First-principles data

Compound & Symmetry & Theory & Result \\
\hline
tetragonal TaSbO$_{5}$ & #107 & PET-OMAD-S (machine-learned potential) & conventional cell volume 258.5 Å³; number of formula units Z 2; volume per atom 18.47 Å³ \\
portlandite (Ca(OH)$_{2}$) & - & r2SCAN & conventional cell volume (5 atoms) 53.80 Å³; volume per atom 10.76 Å³ \\
hexagonal Ti$_{4}$InSiN$_{2}$ & #187 & r2SCAN & conventional cell volume (8 atoms) 106.4 Å³ \\
rhombohedral Tb$_{2}$PbTe & #166 & HSE06 & conventional cell volume (hexagonal axes) 367.3 Å³; number of formula units Z 3 \\
vacancy-ordered double perovskite Rb$_{2}$WCl$_{6}$ & - & LDA & conventional cell volume (36 atoms) 844.3 Å³ \\
MnP-type NiGe & - & r2SCAN+rVV10 & conventional cell volume (8 atoms) 105.1 Å³; volume per atom 13.14 Å³ \\
cubic GeWO$_{4}$ & #198 & r2SCAN+U & conventional cell volume (Z = 4) 389.8 Å³ \\
tetragonal SrO$_{2}$ & #136 & HSE06 & conventional cell volume (6 atoms) 91.42 Å³; volume per atom 15.24 Å³ \\
KCaCoH6 & F-43m & r2SCAN & conventional cell volume 390.6 Å³; number of formula units Z 4 \\
tetragonal AgHg$_{2}$AlS$_{4}$ & #121 & r2SCAN & conventional cell volume (Z = 2) 376.6 Å³ \\
α-WO$_{3}$ & #129 & PBE & conventional cell volume 112.7 Å³; number of formula units Z 2 \\
monoclinic NaCu$_{3}$Zr$_{2}$O$_{6}$ & #12 & r2SCAN & conventional cell volume 330.0 Å³; number of formula units Z 2; volume per atom 13.75 Å³ \\
NbSn3S8 & P-3m1 & optPBE-vdW & conventional cell volume (12 atoms) 285.0 Å³; volume per atom 23.75 Å³ \\
B3 AgBr & - & r2SCAN & conventional cell volume 243.1 Å³; number of formula units Z 4 \\
monoclinic Re$_{2}$S$_{3}$Se & #6 & HSE06+D3(BJ) & conventional cell volume 103.5 Å³; number of atoms in the cell 6; volume per atom 17.24 Å³ \\
hexagonal Dy$_{5}$Mn$_{4}$Co$_{15}$B$_{6}$ & #191 & PBE & conventional cell volume (Z = 1) 366.3 Å³ \\